Simulation summary

Q: What does PBE give for NaInI4 (F222)?
A: The crystallographic density D_x is 1.90 g cm⁻³, the decomposition energy ΔE_d (compound minus competing phases) is 21 meV per atom and the crystal binding energy relative to isolated atoms is 2.21 eV per atom.

Q: What does r2SCAN give for Ni3KP2 (C2/m, #12)?
A: The crystallographic density D_x is 4.70 g cm⁻³, the decomposition energy ΔE_d (compound minus competing phases) is 54 meV per atom, the crystal binding energy relative to isolated atoms is 4.10 eV per atom and the density of states at the Fermi level is 0.51 per eV per atom.

Q: What does r2SCAN give for LaNi2Rh3H6 (P3m1)?
A: The crystallographic density D_x is 8.35 g cm⁻³, the crystal binding energy relative to isolated atoms is 3.92 eV per atom and the density of states at the Fermi level is 0.35 per eV per atom.

In the lab, InMnCu2 (Fm-3m) shows a density of 8.24 g/cm³ (Heusler).
Q: What does r2SCAN give for full-Heusler InMnCu2?
A: The crystallographic density D_x is 8.39 g cm⁻³, the crystal binding energy relative to isolated atoms is 3.41 eV per atom and the density of states at the Fermi level is 0.34 per eV per atom.

Q: What does r2SCAN+rVV10 give for InCd2Te2I3 (P3m1, #156)?
A: The crystallographic density D_x is 5.71 g cm⁻³ and the crystal binding energy relative to isolated atoms is 2.41 eV per atom.

Task: estimate the r2SCAN result for InHgMg4 (Amm2, #38).
Answer: crystallographic density D_x 5.29 g cm⁻³, crystal binding energy relative to isolated atoms 1.75 eV per atom and density of states at the Fermi level 0.373 per eV per atom

Q: What does r2SCAN give for Ga2LiSbO6 (Pmn2_1, #31)?
A: The crystallographic density D_x is 5.85 g cm⁻³, the decomposition energy ΔE_d (compound minus competing phases) is 34 meV per atom and the crystal binding energy relative to isolated atoms is 4.63 eV per atom.

Task: estimate the r2SCAN+U result for AgMnO3 (P-1).
Answer: crystallographic density D_x 6.23 g cm⁻³, decomposition energy ΔE_d (compound minus competing phases) 45 meV per atom and density of states at the Fermi level 0.06 per eV per atom